First-principles data

formula; symmetry; theory; result
wurtzite CdTe; P63mc; PBE+D3(BJ); "unit cell volume 140.8 Å³; number of atoms in the cell 4"
NaBa3P; P63/mmc; PBEsol; "unit-cell volume (Z = 2) 512.2 Å³; volume per atom 51.22 Å³"
BiCoSnO5; C2/c; r2SCAN+U; "unit-cell volume (32 atoms) 426.9 Å³; volume per atom 13.34 Å³"
Ta2Ru3Al; Cmmm; optB88-vdW; "unit-cell volume 182.0 Å³; number of atoms in the cell 12; volume per atom 15.17 Å³"
CrIr2Ni9; P4/mmm; SevenNet-l3i5 (machine-learned potential); "unit cell volume 136.9 Å³; number of atoms in the cell 12"
TlBiS; C2/m; rev-vdW-DF2; cell volume (12 atoms) 337.9 Å³
Si; Pm-3m; PBEsol; unit cell volume (1 atom) 15.90 Å³
CrMo3C2N2; P-6m2; revTPSS; "volume of the conventional unit cell 77.55 Å³; number of atoms in the cell 8"